TlVO<sub>2</sub>(SO<sub>4</sub>)·3H<sub>2</sub>O in P2<sub>1</sub> | r2SCAN meta-GGA | centre of the most intense infrared absorption band: 3054 1/cm | infrared intensity I<sub>IR</sub> of the strongest IR-active phonon: 1649 km/mol | total IR intensity: 17528 km/mol | highest infrared-active longitudinal optical mode frequency: 3682 1/cm